DFT results

mBJ gives zinc germanium nitride [R-3m] an average electron effective mass of 0.37 m0. GLLB-SC predicts that rock-salt CaS [Fm-3m] has an average electron effective mass of 0.43 m0. rev-vdW-DF2 predicts that SnCdS2 [P-4m2] (remark: doubtful) has an average electron effective mass of 0.36 m0. PBEsol+D3 predicts that ordered Mg0.5Zn0.5Se [P3m1] (+2% biaxial strain in the (0001) plane, other dimensions held) has an average electron effective mass of 0.13 m0. r2SCAN+D4 predicts that BI3 [P63/mmc] has an average electron effective mass of 2.18 m0. Experimentally, BP (zincblende, F-43m) at ambient pressure has an electron mass of 0.67 m_e (300 K). r2SCAN gives zinc-blende boron phosphide (at 10 GPa) an average electron effective mass of 0.30 m0. revPBE+D3(BJ) gives gamma-magnesium orthosilicate an average electron effective mass of 0.40 m0. r2SCAN gives GaAlN2 [P3m1] an average electron effective mass of 0.25 m0. LDA gives berndtite (tin disulfide) [P-3m1] (+1.5% biaxial strain in the (0001) plane, other dimensions held) an average electron effective mass of 0.36 m0. r2SCAN predicts that Cu7Ga11S20 [P222] has an average electron effective mass of 0.27 m0. rVV10 predicts that ordered Ga0.75Al0.25N [R-3m] (+1.5% biaxial strain in the (0001) plane, other dimensions held) has an average electron effective mass of 0.24 m0. PBEsol gives B2NP [Pmc2_1] an average electron effective mass of 0.37 m0. PBEsol predicts that AlB2N2P [I-4m2] (-1.2% biaxial strain in the (001) plane) has an average electron effective mass of 0.33 m0. GLLB-SC predicts that GeBiSbTe4 [P2_1/m] has an average electron effective mass of 0.14 m0. PBEsol predicts that AlB2N3 [I-4m2] (+0.8% biaxial strain in the (001) plane) (remark: doubtful) has an average electron effective mass of 0.39 m0. PBE gives Pb6SSe3Te2 [Pm] (remark: doubtful) an average electron effective mass of 0.13 m0.